At the GGA-PBEsol level, CuAu-ordered AlGaN$_2$ (P$\bar{4}$m2) (superlattice with 1/1 periodicity) shows a Tr(κ$_L$)/3 at 300 K of 135.7 W m⁻¹ K⁻¹, a lattice thermal conductivity κ$_⊥$ (normal to c) at 300 K of 150.7 W m⁻¹ K⁻¹ and a κ$_l$,avg (300 K, no isotope scattering) of 144.9 W m⁻¹ K⁻¹.

According to r²SCAN, O$_8$PbSi$_2$Sn (P2/m) (remark: doubtful: two programs disagree under PBEsol) has a Tr(κ$_L$)/3 at 300 K of 11.59 W m⁻¹ K⁻¹ and a κ$_l$,avg (300 K, no isotope scattering) of 11.68 W m⁻¹ K⁻¹.

According to GGA-PBEsol, zircon-type O$_4$SiZr has a Tr(κ$_L$)/3 at 300 K of 21.27 W m⁻¹ K⁻¹, a lattice thermal conductivity κ$_⊥$ (normal to c) at 300 K of 20.22 W m⁻¹ K⁻¹, a lattice contribution to the c-axis thermal conductivity at 300 K of 23.38 W m⁻¹ K⁻¹ and a κ$_l$,avg (300 K, no isotope scattering) of 21.67 W m⁻¹ K⁻¹. When O4SiZr (I41/amd) is measured, the thermal conductivity is 5.02 W/(m K) (zircon, ceramic, 298 K), the thermal conductivity is 0.0401 W/(cm K) (zircon, single crystal, in the basal plane, 318.7 K, natural crystal with some impurity) and the thermal conductivity is 4.8 W/(m K) (zircon, along c, 298 K).

According to PET-OMat-S (machine-learned potential), MgZnO2 (P4/mmm) (at 10 GPa) has a Tr(κ$_L$)/3 at 300 K of 22.06 W m⁻¹ K⁻¹, a lattice thermal conductivity κ$_⊥$ (normal to c) at 300 K of 22.82 W m⁻¹ K⁻¹, a lattice contribution to the c-axis thermal conductivity at 300 K of 20.53 W m⁻¹ K⁻¹ and a κ$_l$,avg (300 K, no isotope scattering) of 22.85 W m⁻¹ K⁻¹.

According to r²SCAN, Mg$_2$O$_5$Zn$_3$ (I4/mmm) (remark: doubtful: two programs disagree under PBEsol) has a Tr(κ$_L$)/3 at 300 K of 13.79 W m⁻¹ K⁻¹, a lattice thermal conductivity κ$_⊥$ (normal to c) at 300 K of 15.24 W m⁻¹ K⁻¹ and a κ$_l$,avg (300 K, no isotope scattering) of 14.04 W m⁻¹ K⁻¹.

According to PET-MAD-S 1.6 (machine-learned potential), ScAlN2 (Pmc21) (remark: doubtful: it relaxed to a cell whose proportions differ from the given one's by over 8%) has a Tr(κ$_L$)/3 at 300 K of 50.64 W m⁻¹ K⁻¹ and a κ$_l$,avg (300 K, no isotope scattering) of 50.66 W m⁻¹ K⁻¹.

At the PET-OMat-S (machine-learned potential) level, vacancy-ordered double perovskite Cl$_6$Cs$_2$Pt (under 2 GPa pressure) shows a Tr(κ$_L$)/3 at 300 K of 0.979 W m⁻¹ K⁻¹ and a κ$_l$,avg (300 K, no isotope scattering) of 0.988 W m⁻¹ K⁻¹.

According to PET-OMat-S+D3(BJ) (machine-learned potential), GaSb-I (-3% (110) biaxial strain) has a Tr(κ$_L$)/3 at 300 K of 21.41 W m⁻¹ K⁻¹ and a κ$_l$,avg (300 K, no isotope scattering) of 21.92 W m⁻¹ K⁻¹. Experiment gives unstrained GaSb (zincblende, F-43m) a thermal conductivity of 33 W/(m K).

According to GGA-PBEsol, B1 MgTe (+1.5% (111) biaxial strain) has a Tr(κ$_L$)/3 at 300 K of 4.117 W m⁻¹ K⁻¹, a lattice thermal conductivity κ$_⊥$ (normal to c) at 300 K of 3.926 W m⁻¹ K⁻¹, a lattice contribution to the c-axis thermal conductivity at 300 K of 4.499 W m⁻¹ K⁻¹ and a κ$_l$,avg (300 K, no isotope scattering) of 4.184 W m⁻¹ K⁻¹.

At the PET-OMat-S (machine-learned potential) level, SnSi7 (Pmm2) shows a Tr(κ$_L$)/3 at 300 K of 38.14 W m⁻¹ K⁻¹ and a κ$_l$,avg (300 K, no isotope scattering) of 40.98 W m⁻¹ K⁻¹.

According to PET-OMat-S+D3(BJ) (machine-learned potential), w-AlN (strained +2.25% in shear between [0001] and [1$\bar{1}$00]) has a Tr(κ$_L$)/3 at 300 K of 308.7 W m⁻¹ K⁻¹, a lattice thermal conductivity κ$_⊥$ (normal to c) at 300 K of 314.6 W m⁻¹ K⁻¹, a lattice contribution to the c-axis thermal conductivity at 300 K of 297.0 W m⁻¹ K⁻¹ and a κ$_l$,avg (300 K, no isotope scattering) of 309.1 W m⁻¹ K⁻¹. Experimentally, unstrained AlN (2H, P63mc) has a thermal conductivity of 2.85 W/(cm K). Experimentally, unstrained AlN (P63mc) has a thermal conductivity of 180 W/(m K) (substrate ceramic). Experimentally, unstrained AlN (wurtzite, P63mc) has a thermal conductivity of 180 W/(m K) (ceramic).

At the r²SCAN level, sphalerite-type CdTe shows a Tr(κ$_L$)/3 at 300 K of 6.493 W m⁻¹ K⁻¹ and a κ$_l$,avg (300 K, no isotope scattering) of 6.632 W m⁻¹ K⁻¹. In the lab, it shows a thermal conductivity of 0.06 W/(cm K) (zincblende).